RbTl$_{2}$TmI$_{6}$ [R3, No. 146]
functional: r2SCAN+rVV10
nearest-neighbour Tm–I distance: 2.98 angstrom
nearest-neighbour Tl–I distance: 3.43 angstrom
nearest-neighbour Rb–I distance: 3.51 angstrom